Within r2SCAN+U, Er2Cu2O5 (space group No. 33) is found to have an electrons per atom (filled shells, Er 5d) of 1.2, a band centre from the valence band top (filled shells, Er 5d) of -3.22 eV, an electrons per atom (filled shells, Cu 3d) of 9.2, a band centre from the valence band top (filled shells, Cu 3d) of -3.47 eV, an electrons per atom (filled shells, O 2p) of 5.0 and a band centre from the valence band top (filled shells, O 2p) of -2.58 eV. Within r2SCAN, Pd5AgAl6 (space group No. 10) is found to have an electrons per atom (filled shells, Pd 4d) of 9.4, a band centre from the Fermi level (filled shells, Pd 4d) of -4.13 eV, an electrons per atom (filled shells, Ag 4d) of 9.7, a band centre from the Fermi level (filled shells, Ag 4d) of -6.30 eV, an electrons per atom (filled shells, Al 3p) of 2.2 and a band centre from the Fermi level (filled shells, Al 3p) of -4.32 eV. Ba6Ge2I3Cl (space group No. 12) was studied in r2SCAN+rVV10, where its electrons per atom (filled shells, Ba 5p) equals 6.0, its band centre from the Fermi level (filled shells, Ba 5p) equals -14.14 eV, its electrons per atom (filled shells, Ge 4s) equals 1.7, its band centre from the Fermi level (filled shells, Ge 4s) equals -6.75 eV, its electrons per atom (filled shells, Ge 4p) equals 4.5 and its band centre from the Fermi level (filled shells, Ge 4p) equals -0.51 eV. Lu5Sn3 (space group P63/mcm) was studied in r2SCAN, where its electrons per atom (filled shells, Sn 5p) equals 3.1 and its band centre from the Fermi level (filled shells, Sn 5p) equals -2.47 eV. PrCoGe (space group No. 129) was studied in r2SCAN, where its electrons per atom (filled shells, Pr 5d) equals 2.3, its band centre from the Fermi level (filled shells, Pr 5d) equals -2.05 eV, its electrons per atom (filled shells, Co 3d) equals 7.8, its band centre from the Fermi level (filled shells, Co 3d) equals -2.09 eV, its electrons per atom (filled shells, Ge 4s) equals 1.4 and its band centre from the Fermi level (filled shells, Ge 4s) equals -8.84 eV. Within r2SCAN+rVV10, C18H12Cl2N2O (space group P-1) is found to have an electrons per atom (filled shells, C 2p) of 2.8, a band centre from the valence band top (filled shells, C 2p) of -5.01 eV, an electrons per atom (filled shells, H 1s) of 0.7, a band centre from the valence band top (filled shells, H 1s) of -6.14 eV, an electrons per atom (filled shells, O 2p) of 4.6 and a band centre from the valence band top (filled shells, O 2p) of -3.13 eV. Within r2SCAN, LaCoRh2B (space group P4/mmm) is found to have an electrons per atom (filled shells, Rh 4d) of 8.2, a band centre from the Fermi level (filled shells, Rh 4d) of -2.82 eV, an electrons per atom (filled shells, B 2p) of 2.5 and a band centre from the Fermi level (filled shells, B 2p) of -4.28 eV. La2Zn4GaGe3 (space group No. 115) was studied in r2SCAN, where its electrons per atom (filled shells, La 5d) equals 2.3, its band centre from the Fermi level (filled shells, La 5d) equals -3.22 eV, its electrons per atom (filled shells, La 4f) equals 0.2, its band centre from the Fermi level (filled shells, La 4f) equals -1.78 eV, its electrons per atom (filled shells, Zn 3d) equals 9.9 and its band centre from the Fermi level (filled shells, Zn 3d) equals -8.17 eV. C12H24Cl2N4NiO18Sr2 (space group No. 2) was studied in r2SCAN+U+rVV10, where its electrons per atom (filled shells, N 2p) equals 3.3, its band centre from the valence band top (filled shells, N 2p) equals -4.42 eV, its electrons per atom (filled shells, H 1s) equals 0.4, its band centre from the valence band top (filled shells, H 1s) equals -6.74 eV, its electrons per atom (filled shells, Cl 3p) equals 5.7 and its band centre from the valence band top (filled shells, Cl 3p) equals -1.25 eV. Within r2SCAN, AgAu3 (space group No. 139) is found to have an electrons per atom (filled shells, Ag 4d) of 9.9, a band centre from the Fermi level (filled shells, Ag 4d) of -4.58 eV, an electrons per atom (filled shells, Au 5d) of 9.8 and a band centre from the Fermi level (filled shells, Au 5d) of -4.29 eV. CsIr2Sb2 (space group I4/mmm) was studied in r2SCAN+rVV10, where its electrons per atom (filled shells, Cs 5p) equals 5.9, its band centre from the Fermi level (filled shells, Cs 5p) equals -10.15 eV, its electrons per atom (filled shells, Ir 5d) equals 8.2, its band centre from the Fermi level (filled shells, Ir 5d) equals -3.17 eV, its electrons per atom (filled shells, Sb 5s) equals 1.7 and its band centre from the Fermi level (filled shells, Sb 5s) equals -10.15 eV. SrHfZr2N4 (space group R3m) was studied in r2SCAN, where its electrons per atom (filled shells, Hf 5d) equals 2.1, its band centre from the Fermi level (filled shells, Hf 5d) equals -4.70 eV, its electrons per atom (filled shells, Zr 4d) equals 2.4, its band centre from the Fermi level (filled shells, Zr 4d) equals -4.23 eV, its electrons per atom (filled shells, N 2p) equals 4.3 and its band centre from the Fermi level (filled shells, N 2p) equals -4.53 eV.